Simulation summary

CaH2P4O12 [P21/c] by r2SCAN → isochoric molar heat capacity at 50 K 49 J/(mol K), isochoric molar heat capacity at 100 K 114 J/(mol K), isochoric molar heat capacity at 200 K 209 J/(mol K), isochoric molar heat capacity at 298 K 274 J/(mol K), isochoric molar heat capacity at 600 K 380 J/(mol K), isochoric molar heat capacity at 1000 K 429 J/(mol K)